Computed values

compound; method; calculated band gap [eV]; measured
hexagonal GST147; r²SCAN+rVV10; 0.31; GeSb4Te7 (amorphous): optical gap 0.5 eV (film, optical transmission)